non-crystalline boron-carbon-nitrogen (62 at.% B, 9 at.% C and 29 at.% N, 3.236 g/cm3); r2SCAN+rVV10 (remark: a learned potential made the glass; the glass is under strong stress); harmonic cV at 100 K: 0.0744 kJ/(kg K); harmonic cV at 150 K: 0.217 kJ/(kg K); harmonic cV at 200 K: 0.404 kJ/(kg K); harmonic cV at 250 K: 0.605 kJ/(kg K); harmonic cV at 300 K: 0.798 kJ/(kg K); harmonic cV at 400 K: 1.13 kJ/(kg K)
amorphous Sn71W16Zn13 oxide; r2SCAN+rVV10 (remark: a learned potential made the glass); harmonic cV at 500 K: 0.433 kJ/(kg K); harmonic cV at 600 K: 0.448 kJ/(kg K)